DFT results

- LaNi₂N₂ (I-4m2), element: Ni: r2SCAN, with a core hole site-averaged nickel 2p3/2 XPS binding energy calculated with a core hole 852.43 eV, range of Ni 2p3/2 core-level binding energies across sites 0.00 eV